Simulation summary

crystal, symmetry, method, result
YCrNbO7, P21/c, r²SCAN+rVV10, conventional cell volume (40 atoms) 519.6 Å³
CsVSe2S, P-1, r²SCAN+rVV10, conventional cell volume (Z = 2) 286.5 Å³; volume per atom 28.65 Å³
In7Sn2Bi3, P2/m, r²SCAN+rVV10, conventional cell volume (12 atoms) 335.3 Å³
CoPt, Imm2, MACE-MPA-0 (machine-learned potential), conventional cell volume 216.8 Å³; number of atoms in the cell 16
Ti3MoN4, R-3m, MACE-MPA-0 (machine-learned potential), "conventional cell volume (hexagonal axes, Z = 3) 234.3 Å³"
Hf2ZrSnO8, Pmmm, DFT-PBEsol, conventional cell volume 149.1 Å³; number of formula units Z 1
SmOCl, R-3m, DFT-PBEsol, "conventional cell volume (hexagonal axes, 18 atoms) 371.1 Å³"
GeBi2S2Te2, Imm2, DFT-PBEsol, conventional cell volume (14 atoms) 405.4 Å³